DFT results

## Ag5Ge2Te7 (space group C2)
r2SCAN+rVV10 results
EFG V_zz (Ge): 4.75 ×10²¹ V/m²
quadrupole asymmetry parameter for germanium: 0.12
Ge NQCC (absolute value): 22.5 MHz
highest Ge NQR frequency: 3.75 MHz

## TaMgF6 (space group P-1)
r2SCAN meta-GGA results
electron band mass: 33.00 mₑ

## Cr4As3 (space group Cm)
r2SCAN meta-GGA results
ρλ figure of merit along the worst transport axis: 114 ×10⁻¹⁶ Ω m²

## CuSrSb (space group P63/mmc), 600 K
r2SCAN+rVV10 results
50% thermal conductivity accumulation frequency at 100 nm grain size: 64 cm⁻¹
90% thermal conductivity accumulation frequency at 100 nm grain size: 120 cm⁻¹